First-principles data

According to r2SCAN+rVV10 with HSE06 band edges, HfSe$_{3}$(10-1)/CuGaS$_{2}$(110), lattice match 2 has a VBO (HfSe$_{3}$ − CuGaS$_{2}$) of 0.818 eV and a CBO (HfSe$_{3}$ − CuGaS$_{2}$) of -0.540 eV. At the r2SCAN+rVV10 with HSE06 band edges level, Ge$_{3}$N$_{4}$(10-10)/Sr$_{2}$Ta$_{2}$O$_{7}$(010) shows a VBO (Ge$_{3}$N$_{4}$ − Sr$_{2}$Ta$_{2}$O$_{7}$) of 3.22 eV and a CBO (Ge$_{3}$N$_{4}$ − Sr$_{2}$Ta$_{2}$O$_{7}$) of 2.69 eV.